Computed values

- BeAl$_{2}$O$_{4}$ in Fd$\bar{3}$m, no. 227: DFT-r2SCAN density ρ 3.71 g cm⁻³, energy relative to competing phases 50 meV atom⁻¹, cohesion energy 6.37 eV atom⁻¹; vs experiment: BeAl2O4 (chrysoberyl, Pnma): density = 3.73 g/cm³ (from specific gravity)
- In$_{3}$Ti$_{2}$N$_{5}$ in P3, no. 143: DFT-r2SCAN density ρ 6.21 g cm⁻³, energy relative to competing phases 72 meV atom⁻¹
- Zn2OTe in P1: r²SCAN+rVV10 density ρ 5.59 g cm⁻³, energy relative to competing phases 147 meV atom⁻¹, cohesion energy 3.13 eV atom⁻¹, total density of states (TDOS) at E$_{F}$ 0.17 per eV per atom
- Sc$_{2}$Ni$_{12}$P$_{7}$ in P$\bar{6}$, no. 174: DFT-PBEsol density ρ 6.91 g cm⁻³, energy relative to competing phases -41 meV atom⁻¹, total density of states (TDOS) at E$_{F}$ 0.58 per eV per atom
- CuNbTe$_{2}$ in Pm, no. 6, no spin: r²SCAN+rVV10 density ρ 7.43 g cm⁻³, cohesion energy 4.28 eV atom⁻¹, total density of states (TDOS) at E$_{F}$ 0.298 per eV per atom
- ordered AgGa$_{0.5}$Al$_{1.5}$ in P$\bar{3}$m1, no. 164: DFT-r2SCAN density ρ 6.13 g cm⁻³, cohesion energy 3.21 eV atom⁻¹, total density of states (TDOS) at E$_{F}$ 0.338 per eV per atom
- CuMgSbSe3 in P21/m: DFT-r2SCAN density ρ 5.31 g cm⁻³
- ThCr2Si2-type ScCo$_{2}$Si$_{2}$: DFT-r2SCAN density ρ 5.43 g cm⁻³, energy relative to competing phases -58 meV atom⁻¹, cohesion energy 5.28 eV atom⁻¹, total density of states (TDOS) at E$_{F}$ 0.42 per eV per atom